First-principles data

At the r2SCAN+D4 level, C6H9PN2 (Cm, #8) shows a unit-cell volume of 493.2 Å³ and a number of atoms in the cell of 36.
According to PET-OMAD-S+D3(BJ) (machine-learned potential), LiSbO2 (Pmma) (remark: doubtful: it relaxed to a cell whose proportions differ from the given one's by over 8%) has a unit-cell volume of 96.53 Å³, a number of atoms in the cell of 8 and a volume per atom of 12.07 Å³.
At the r2SCAN level, HfCrB4 (Pbam, #55) shows a unit-cell volume (Z = 4) of 213.4 Å³.
According to BEEF-vdW, NiTe (R-3m, #166) has a unit-cell volume (hexagonal axes) of 269.9 Å³ and a number of formula units Z of 6.
At the HSE06+D3 level, TaCl3Br (C2/m, #12) shows a unit-cell volume (20 atoms) of 543.9 Å³.
According to r2SCAN+rVV10, P2Te2S9 (Cc) has a unit-cell volume of 1261 Å³ and a number of atoms in the cell of 52.
At the r2SCAN level, MnSiN2 (R-3m) (remark: not the ground state) shows a unit-cell volume (hexagonal axes, Z = 3) of 120.7 Å³.
According to r2SCAN, Hf3ZrO8 (P1, #1) has a unit-cell volume of 134.3 Å³, a number of formula units Z of 1 and a volume per atom of 11.19 Å³.
According to r2SCAN, HoCuAgIn (F-43m, #216) has a unit-cell volume of 307.8 Å³ and a number of formula units Z of 4.
According to r2SCAN+rVV10, ZrNi2Cu3 (P6/mmm, #191) has a unit-cell volume (6 atoms) of 77.67 Å³.
According to MACE-MPA-0 (machine-learned potential), AuCu2 (Fm-3m, #225) has a unit-cell volume of 210.5 Å³ and a number of formula units Z of 4.
At the r2SCAN level, alpha-Sn (Fd-3m, #227) shows a unit-cell volume (8 atoms) of 281.4 Å³.
At the PBEsol level, Cs2Bi2O5 (P1) (remark: doubtful) shows a unit-cell volume of 208.2 Å³, a number of formula units Z of 1 and a volume per atom of 23.13 Å³.
According to r2SCAN, TiCoGa4Si (P4/mmm) has a unit-cell volume of 103.1 Å³, a number of formula units Z of 1 and a volume per atom of 14.73 Å³.
At the MACE-MPA-0 (machine-learned potential) level, SnSi (P63/mmc, #194) shows a unit-cell volume of 219.1 Å³, a number of formula units Z of 4 and a volume per atom of 27.38 Å³.
According to HSE06+D3, ordered Hf0.75Zr0.25S2 (R-3m, #166) has a unit-cell volume (hexagonal axes) of 840.4 Å³, a number of atoms in the cell of 36 and a volume per atom of 23.34 Å³.